Simulation summary

[r2SCAN] Sr3Au4 in R-3: real part of the dielectric function at 633 nm = -0.32, ε2 at 633 nm = 12
[r2SCAN] YZrSn in No. 129: real part of the dielectric function at 633 nm = 7.5, ε2 at 633 nm = 18
[r2SCAN] AgAl4 in Immm: real part of the dielectric function at 633 nm = -28, ε2 at 633 nm = 27
[r2SCAN] Au4SiBi in No. 63: real part of the dielectric function at 633 nm = -8.2, ε2 at 633 nm = 26
[r2SCAN] Ca3In11 in No. 71: real part of the dielectric function at 633 nm = -12, ε2 at 633 nm = 31
[r2SCAN+rVV10] SrBiSb in No. 63: real part of the dielectric function at 633 nm = -3.1, ε2 at 633 nm = 12
[r2SCAN] BaCu in Pnma: real part of the dielectric function at 633 nm = -6.0, ε2 at 633 nm = 11
[r2SCAN] A15 W3Si in Pm-3n: real part of the dielectric function at 633 nm = 15, ε2 at 633 nm = 24
[r2SCAN] Mn4Ir2GaSi in No. 115: real part of the dielectric function at 633 nm = 7.8, ε2 at 633 nm = 21
[r2SCAN] Sc3Ag4Si4 in No. 71: real part of the dielectric function at 633 nm = 8.5, ε2 at 633 nm = 24
[r2SCAN] BaRuIn3 in No. 221: real part of the dielectric function at 633 nm = 13, ε2 at 633 nm = 19
[r2SCAN] NiRh6Pt in No. 123: real part of the dielectric function at 633 nm = -32, ε2 at 633 nm = 31
[r2SCAN] Y2Zn12Ga5 in R-3m: real part of the dielectric function at 633 nm = -10, ε2 at 633 nm = 35
[r2SCAN] La3Al2Ge4 in No. 12: real part of the dielectric function at 633 nm = -6.3, ε2 at 633 nm = 14
[r2SCAN] dititanium carbide (Ti2C) in No. 62: real part of the dielectric function at 633 nm = 3.6, ε2 at 633 nm = 13
[r2SCAN] Sr2RhAuIn4 in No. 38: real part of the dielectric function at 633 nm = -0.86, ε2 at 633 nm = 16
[r2SCAN] Sc2TiRu3 in No. 123: real part of the dielectric function at 633 nm = 8.9, ε2 at 633 nm = 21
[r2SCAN] La2Pd5Zn12 in R-3m: real part of the dielectric function at 633 nm = -10, ε2 at 633 nm = 14
[r2SCAN] In4GaBi in No. 71: real part of the dielectric function at 633 nm = -33, ε2 at 633 nm = 28
[r2SCAN] La2MgIr5B2 in No. 127: real part of the dielectric function at 633 nm = 5.5, ε2 at 633 nm = 21
[r2SCAN] La2Ir4ZnSb3 in P-4m2: real part of the dielectric function at 633 nm = 4.6, ε2 at 633 nm = 16
[r2SCAN] anti-ThCr2Si2-type Ho2BiO2: real part of the dielectric function at 633 nm = 0.04, ε2 at 633 nm = 0.47
[r2SCAN] VW3B4 in No. 25: real part of the dielectric function at 633 nm = -3.0, ε2 at 633 nm = 20
[r2SCAN+rVV10] PtBi4 in I41/a: real part of the dielectric function at 633 nm = -8.1, ε2 at 633 nm = 25